Compound & Symmetry & Theory & Remark & Result \\
\hline
TiWTaC & P6̄m2, no. 187 & PET-OMAD-S (machine-learned potential) & without LO-TO splitting & top zone-centre optical mode 676 cm⁻¹ \\
Sc₂InYN₄ & Cmmm, no. 65 & mBJ & doubtful & hole conductivity effective mass (directional harmonic mean) 0.627 m_e \\
RbCdSb & P6̄m2, no. 187 & r²SCAN+rVV10 & - & cell volume per atom 36.8 Å³/atom \\
KLiTe & P63/mmc & QSGW & - & computed E_gap 4.83 eV \\